Simulation summary

r2SCAN run on SnW3Ti2 [Cmmm] finished: conventional cell volume = 199.7 Å³, number of atoms in the cell = 12
PBEsol run on Fe3V [I4/mmm] (remark: doubtful) finished: conventional cell volume (8 atoms) = 90.55 Å³
optB88-vdW run on W4S2TeSe5 [Cm] finished: conventional cell volume = 514.3 Å³, number of formula units Z = 2
r2SCAN run on ZrInSn [I41/amd] finished: conventional cell volume (Z = 8) = 545.8 Å³
GFN1-xTB (tight binding) run on Ga3PAs2 [I-4m2] finished: conventional cell volume (12 atoms) = 281.5 Å³
r²SCAN+D3(BJ) run on B3Sb2P [Cmc21] finished: conventional cell volume = 369.9 Å³, number of formula units Z = 4
PET-OMAD-S (machine-learned potential) run on Ba2TlSbO6 [I4/m] finished: conventional cell volume (20 atoms) = 297.9 Å³
PBE run on Ni2Fe6N [I4/mmm] finished: conventional cell volume = 196.7 Å³, number of formula units Z = 2
r2SCAN run on MnLiS2 [Pmmn] finished: conventional cell volume = 131.2 Å³, number of atoms in the cell = 8
HSE06 run on Pd3CuAgSb [Pm] finished: conventional cell volume (6 atoms) = 95.04 Å³
PET-OMAD-S+D3(BJ) (machine-learned potential) run on ordered Rb2S0.5Se0.5 [R-3m] finished: conventional cell volume (hexagonal axes) = 674.1 Å³, number of atoms in the cell = 18
PBEsol run on VGe2 [P6222] finished: conventional cell volume = 128.6 Å³, number of formula units Z = 3
SevenNet-0 (machine-learned potential) run on FeTiSb [P63mc] (remark: doubtful: it relaxed to a cell whose proportions differ from the given one's by over 8%) finished: conventional cell volume = 100.2 Å³, number of formula units Z = 2
PBEsol run on ordered Ag2ZnIn0.5Ga0.5 [Cmmm] finished: conventional cell volume (16 atoms) = 265.2 Å³
SevenNet-l3i5 (machine-learned potential) run on ZrCr4Se8 [P-3m1] finished: conventional cell volume = 276.2 Å³, number of formula units Z = 1
PBEsol run on A-type Gd2O3 finished: conventional cell volume (5 atoms) = 69.38 Å³, volume per atom = 13.88 Å³
PBE run on Pd16SbPI2 [I-4] finished: conventional cell volume (40 atoms) = 686.7 Å³, volume per atom = 17.17 Å³
r2SCAN run on Pt3PdFe4 [C222] finished: conventional cell volume = 222.6 Å³, number of formula units Z = 2
r2SCAN run on IrVSi [F-43m] finished: conventional cell volume = 186.4 Å³, number of atoms in the cell = 12
PBEsol run on ordered SnS1.25Te0.75 [R3m] finished: conventional cell volume (hexagonal axes, 36 atoms) = 962.1 Å³
SCAN run on NbHfN2 [P-6m2] finished: conventional cell volume = 44.36 Å³, number of atoms in the cell = 4, volume per atom = 11.09 Å³
r2SCAN run on Al4Mo3Nb [Pm] finished: conventional cell volume (Z = 1) = 124.3 Å³, volume per atom = 15.54 Å³
EAM (force field) run on Mo16AgAu [C2/m] finished: conventional cell volume = 571.4 Å³, number of formula units Z = 2
PET-OMat-S (machine-learned potential) run on MgTa4C2As [P-6m2] finished: conventional cell volume = 122.6 Å³, number of atoms in the cell = 8, volume per atom = 15.33 Å³
PBE run on TmCo6Ge6 [P6/mmm] finished: conventional cell volume (13 atoms) = 175.5 Å³
PBEsol run on Ni2AuInBi [P3m1] finished: conventional cell volume = 88.74 Å³, number of formula units Z = 1
r2SCAN run on InNa2PS4 [I-42m] finished: conventional cell volume (Z = 2) = 395.0 Å³
r²SCAN+rVV10 run on ordered CsGa0.5Al0.5Te2 [C2/c] finished: conventional cell volume (64 atoms) = 2495 Å³
SevenNet-0 (machine-learned potential) run on ZrGa2Al3 [P-4m2] finished: conventional cell volume = 108.7 Å³, number of atoms in the cell = 6, volume per atom = 18.11 Å³
r2SCAN run on ordered Sn1.75Ge0.25SiC [Cm] finished: conventional cell volume (32 atoms) = 592.2 Å³
r2SCAN run on MnCa2N2 [C2/m] finished: conventional cell volume = 311.8 Å³, number of atoms in the cell = 20
HSE06 run on Mg6In2O [P4/mmm] finished: conventional cell volume = 173.5 Å³, number of formula units Z = 1, volume per atom = 19.28 Å³